First-principles data

We ran DFT (r2SCAN) on crystalline Nb3ZrN4 on an a-Al2O3 substrate, with 7 interfacial O atoms per nm² (remark: a learned potential made the glass) and found that its electrode work function (WF) after interface cleavage is 5.300 eV.
We ran DFT (r2SCAN) on SrTi on an a-ZrO2 substrate (remark: a learned potential made the glass) and found that its electrode work function (WF) after interface cleavage is 2.836 eV and its unrelaxed W_sep is 3.383 J m⁻².
When crystalline IrRe on an a-HfO2 substrate is calculated with DFT (r2SCAN) (remark: a learned potential made the glass), the electrode work function (WF) after interface cleavage is 5.264 eV and the unrelaxed W_sep is 1.848 J m⁻².
When V3Nb on an a-HfSiO4 substrate is calculated with DFT (r2SCAN) (remark: a learned potential made the glass), the electrode work function (WF) after interface cleavage is 3.78 eV and the unrelaxed W_sep is 2.18 J m⁻².
When Al3Cd on amorphous ZrO2 is calculated with DFT (r2SCAN) (remark: a learned potential made the glass), the electrode work function (WF) after interface cleavage is 4.133 eV and the unrelaxed W_sep is 1.882 J m⁻².
We ran DFT (r2SCAN) on crystalline Pd3Zr on amorphous HfSiO4 with 4.5 O/nm² between them (remark: a learned potential made the glass) and found that its electrode work function (WF) after interface cleavage is 4.827 eV and its unrelaxed W_sep is 2.547 J m⁻².
When PtW on an a-ZrO2 substrate is calculated with DFT (r2SCAN) (remark: a learned potential made the glass), the electrode work function (WF) after interface cleavage is 4.69 eV and the unrelaxed W_sep is 2.42 J m⁻².
When largely disordered Cd3Mo on an a-HfO2 substrate, with 4.5 interfacial O atoms per nm² is calculated with DFT (r2SCAN) (remark: a learned potential made the glass), the electrode work function (WF) after interface cleavage is 4.960 eV.
When Ca3Ti on an a-Al2O3 substrate is calculated with DFT (r2SCAN) (remark: a learned potential made the glass), the electrode work function (WF) after interface cleavage is 2.784 eV.
We ran DFT (r2SCAN) on crystalline Nb3Ru on an a-HfO2 substrate, with 4.5 interfacial O atoms per nm² (remark: a learned potential made the glass) and found that its electrode work function (WF) after interface cleavage is 4.970 eV and its unrelaxed W_sep is 3.239 J m⁻².
When crystalline RhW on an a-HfO2 substrate, with 7 interfacial O atoms per nm² is calculated with DFT (r2SCAN) (remark: a learned potential made the glass), the electrode work function (WF) after interface cleavage is 5.838 eV and the unrelaxed W_sep is 2.071 J m⁻².
We ran DFT (r2SCAN) on FeSi on an a-HfO2 substrate (remark: a learned potential made the glass) and found that its electrode work function (WF) after interface cleavage is 4.630 eV and its unrelaxed W_sep is 1.521 J m⁻².
We ran DFT (r2SCAN) on PtRe on an a-Al2O3 substrate (remark: a learned potential made the glass) and found that its electrode work function (WF) after interface cleavage is 4.87 eV and its unrelaxed W_sep is 1.56 J m⁻².
When Co3Ni on an a-HfSiO4 substrate is calculated with DFT (r2SCAN) (remark: a learned potential made the glass), the electrode work function (WF) after interface cleavage is 4.364 eV and the unrelaxed W_sep is 1.234 J m⁻².
We ran DFT (r2SCAN) on Mo3Pt on an a-HfSiO4 substrate (remark: a learned potential made the glass) and found that its electrode work function (WF) after interface cleavage is 4.020 eV and its unrelaxed W_sep is 1.563 J m⁻².
When crystalline Ta on an a-HfO2 substrate, with 2 interfacial O atoms per nm² is calculated with DFT (r2SCAN) (remark: a learned potential made the glass), the electrode work function (WF) after interface cleavage is 4.749 eV and the unrelaxed W_sep is 2.916 J m⁻².